{"formula": "Li2SiS3", "sg": "Cmc2_1, #36", "xc": "r2SCAN", "unit cell volume (Z = 4) [Å³]": 469.4}
{"formula": "L21 Cu2MnAl", "xc": "PBE0", "unit cell volume [Å³]": 217.3, "number of atoms in the cell": 16}
{"formula": "Ti3SiB", "sg": "Cmcm, #63", "xc": "SevenNet-l3i5 (machine-learned potential)", "unit cell volume (20 atoms) [Å³]": 285.0, "volume per atom [Å³]": 14.25}
{"formula": "Ni2RhZn2", "sg": "C2/m, #12", "xc": "r2SCAN", "conventional cell volume (10 atoms) [Å³]": 121.6, "volume per atom [Å³]": 12.16}